Simulation summary

According to r2SCAN, Ga4CdAs4Se (space group R3m) has a total spin moment of 0.00 μB per formula unit.